{"compound": "PtSnS4", "space_group": "P2/m", "method": "HSE06 + spin-orbit coupling", "undoped Seebeck coefficient with scattering by density of states (900 K) [μV/K]": 130}
{"compound": "CaZn2Sb2", "space_group": "P-3m1", "method": "r2SCAN + spin-orbit coupling", "remark": "The undoped crystal's own electrons and holes change the coefficient by 10 μV/K or more up to 10¹⁹ per cm³ at 300 K, up to 10¹⁹ at 600 K and up to 10²⁰ at 900 K, and the second set's often at heavier doping and lower temperature too. Those values, of which some even have their sign reversed, hang on the overlap, and on giving electrons and holes the same relaxation time. r2SCAN can close a real gap. HSE06 gives these bands a gap of 0.27 eV", "undoped Seebeck coefficient with scattering by density of states (300 K) [μV/K]": -47, "undoped Seebeck coefficient with scattering by density of states (600 K) [μV/K]": -34, "undoped Seebeck coefficient with scattering by density of states (900 K) [μV/K]": -16}
{"compound": "Hf2N2S", "space_group": "P-3m1", "method": "HSE06 + spin-orbit coupling", "undoped Seebeck coefficient with scattering by density of states (900 K) [μV/K]": 168}
{"compound": "SrGaAs", "space_group": "Pnma", "method": "r2SCAN + spin-orbit coupling", "remark": "The undoped crystal's own electrons and holes change the coefficient by 10 μV/K or more up to 10²⁰ per cm³ at 300 K, up to 10²⁰ at 600 K and up to 10²⁰ at 900 K, and the second set's often at heavier doping and lower temperature too. Those values hang on the overlap, and on giving electrons and holes the same relaxation time. r2SCAN can close a real gap. HSE06 gives these bands no gap", "undoped Seebeck coefficient with scattering by density of states (300 K) [μV/K]": 12, "undoped Seebeck coefficient with scattering by density of states (600 K) [μV/K]": 15, "undoped Seebeck coefficient with scattering by density of states (900 K) [μV/K]": 29}
{"compound": "Ba2LaSnS5", "space_group": "Cmc2_1", "method": "HSE06 + spin-orbit coupling", "undoped Seebeck coefficient with scattering by density of states (300 K) [μV/K]": 4, "undoped Seebeck coefficient with scattering by density of states (600 K) [μV/K]": 7, "undoped Seebeck coefficient with scattering by density of states (900 K) [μV/K]": 10}
{"compound": "ThReB4", "space_group": "Cmmm", "method": "r2SCAN + spin-orbit coupling", "remark": "The undoped crystal's own electrons and holes change the coefficient by 10 μV/K or more up to 10²¹ per cm³ at 300 K, up to 10²¹ at 600 K and up to 10²¹ at 900 K, and the second set's often at heavier doping and lower temperature too. Those values, of which some even have their sign reversed, hang on the overlap, and on giving electrons and holes the same relaxation time. r2SCAN can close a real gap. HSE06 gives these bands no gap", "undoped Seebeck coefficient with scattering by density of states (300 K) [μV/K]": -12, "undoped Seebeck coefficient with scattering by density of states (600 K) [μV/K]": -19, "undoped Seebeck coefficient with scattering by density of states (900 K) [μV/K]": -22}
{"compound": "beta-germanium diselenide", "method": "r2SCAN + spin-orbit coupling", "undoped Seebeck coefficient with scattering by density of states (900 K) [μV/K]": -744}
{"compound": "C11b molybdenum digermanide", "method": "r2SCAN + spin-orbit coupling", "remark": "The undoped crystal's own electrons and holes change the coefficient by 10 μV/K or more up to 10²⁰ per cm³ at 300 K, up to 10²¹ at 600 K and up to 10²¹ at 900 K, and the second set's often at heavier doping and lower temperature too. Those values, of which some even have their sign reversed, hang on the overlap, and on giving electrons and holes the same relaxation time. HSE06 gives these bands no gap", "undoped Seebeck coefficient with scattering by density of states (300 K) [μV/K]": 19, "undoped Seebeck coefficient with scattering by density of states (600 K) [μV/K]": 6, "undoped Seebeck coefficient with scattering by density of states (900 K) [μV/K]": -14}